GGA-PBEsol gives a neutral V_S center (next to 4 Cd) in PbCd5S3Se3 (Cm, no. 8) (pure-element reservoirs, 36-atom supercell) (remark: doubtful: it includes the strain energy of another functional's geometry) an E_f of 2.69 eV.
r2SCAN+rVV10 gives a neutral V_Sr center (next to 4 Br and 2 Sb) in Sr4SbBr5 (C2/m, no. 12) (pure-element reservoirs, 30-atom supercell) (remark: doubtful: it includes the strain energy of another functional's geometry) an E_f of 4.28 eV.
r²SCAN predicts that a neutral La_Ag center (4-fold site) in La2Ag3Zn4In (P-4m2, no. 115) (pure-element reservoirs, 30-atom supercell) has an E_f of 0.77 eV.
mBEEF gives a neutral H vacancy in LiF2H (R-3m) (32-atom cell, from the pure elements) (remark: doubtful: it includes the strain energy of another functional's geometry) an E_f of 3.80 eV.
r2SCAN+rVV10 predicts that a neutral V_Mn center in Ba2MnTe3 (Pnma, no. 62) (manganese-rich environment) has an E_f of 2.51 eV.
r2SCAN+rVV10 gives a neutral V_Se center in HfTeSe (P21/m, no. 11) (selenium-rich environment) an E_f of 3.82 eV.
GGA-PBEsol predicts that a neutral Rh-on-Ru antisite (site 1 of 3) in Y4Ru3Rh (P4/mmm) (32-atom cell, from the pure elements) has an E_f of -1.23 eV.
r²SCAN predicts that a neutral V_Ca center in Ca3Rh2Ga3 (Pnma, no. 62) (Ca-rich growth conditions, 4c site at fractional coordinates (0.2, 0.25, 0.12)) has an E_f of 2.01 eV.